Simulation summary

| Crystal | Symmetry | Method | L* | CIE 1976 a* coordinate | CIE b* | Colour coordinate C* (CIELAB) |
|---|---|---|---|---|---|---|
| Hf2Cu2Ga intermetallic | P4/mbm | r2SCAN | 79 | 1 | 1 | 2 |
| BaCaGa3 intermetallic | Cmcm | r2SCAN | 72 | 5 | 5 | 7 |
| half-Heusler BiHoPt | - | r2SCAN | 75 | 1 | -4 | 4 |
| SrLa2MgCo intermetallic | P4/mmm | r2SCAN | 78 | 1 | 0.00 | 1 |